First-principles data

According to DFT-r2SCAN, Ba$_2$Zn$_6$Ga$_3$ (P$\bar{6}$2m, no. 189) has an atomic volume of 21.9 Å³/atom.

According to r2SCAN + spin-orbit coupling, YZnPO (R$\bar{3}$m, no. 166) has a Seebeck coefficient S (undoped, DOS scattering, 900 K) of 639 μV/K.

At the DFT-r2SCAN level, Zr$_2$PdZn$_3$ (Fmmm, no. 69) shows a second-order elastic constant C$_{11}$ of 140 GPa, a second-order elastic constant C$_{12}$ of 85.7 GPa, a second-order elastic constant C$_{13}$ of 85.0 GPa, a second-order elastic constant C$_{22}$ of 225 GPa, a second-order elastic constant C$_{23}$ of 80.3 GPa and a second-order elastic constant C$_{33}$ of 230 GPa.

According to DFT-r2SCAN, SrMg$_2$ReN$_4$ (Pmn2$_1$, no. 31) has a net magnetization of 0.00 μB/atom.

At the r2SCAN+rVV10 level, Sr$_2$CaAs$_2$ (Ibam, no. 72) shows an E$_{hull}$ of 56 meV atom⁻¹, a cohesive energy of the solid of 3.77 eV per atom and a density ρ of 3.82 g/cm^3.

According to r2SCAN+rVV10, PbHfS$_3$ (Pnma, no. 62) has a vibrational free energy F$_{vib}$ at T = 50 K of 32 meV atom⁻¹, a vibrational free energy F$_{vib}$ at T = 100 K of 27 meV atom⁻¹, a vibrational free energy F$_{vib}$ at T = 200 K of 6 meV atom⁻¹, a vibrational free energy F$_{vib}$ at T = 298 K of -26 meV atom⁻¹, a vibrational free energy F$_{vib}$ at T = 600 K of -165 meV atom⁻¹ and a vibrational free energy F$_{vib}$ at T = 1000 K of -409 meV atom⁻¹.

According to DFT-PBEsol, Mo$_6$SnGe (P4/mmm, no. 123) (remark: without LO-TO splitting) has a highest Γ-point phonon frequency of 245 cm-1.

At the DFT-r2SCAN level, MgPd3Ag (C2/c) shows a formation enthalpy of -0.36 eV per atom.

According to DFT-r2SCAN, Ta$_2$Si$_2$CGe$_3$ (Cmm2, no. 35) has a density ρ of 7.725 g/cm^3, an average nearest-neighbor distance ⟨d$_{NN}$⟩ of 2.178 Å, an a of 5.297 Å, a b lattice parameter of 8.063 Å, a lattice constant c of 6.521 Å and a ⟨d$_{NN}$⟩ (Ta site, 4-fold coordination) of 2.576 Å.

According to r2SCAN+rVV10 with HSE06 band edges, lithium substituting for magnesium in MgZnSe$_2$ (I$\bar{4}$2d, no. 122) (remark: further charges may be stable) has an emission FWHM at 300 K for electron capture in charge state 0 of 0.38 eV.

At the r2SCAN+U level, In$_2$VO$_5$ (Cmcm, no. 63) shows a computed bandgap of 1.14 eV.

At the r2SCAN+rVV10 level, Fr$_2$VSe$_3$ (Cmcm, no. 63) shows a V 3d electron count per atom (filled states) of 3.7, a vanadium 3d band centre (filled states only, valence band top at zero) of -1.76 eV, a Se 4p electron count per atom (filled states) of 4.8 and a selenium 4p band centre (filled states only, valence band top at zero) of -2.07 eV.